DFT results

the scandium hafnium germanide ScHfGe4 [Amm2, #38] (compare: mixture) was studied in PBEsol, where its PBEsol equilibrium volume equals 17.54 Å^3/atom and its E_form at the PBEsol level equals -0.626 eV atom⁻¹.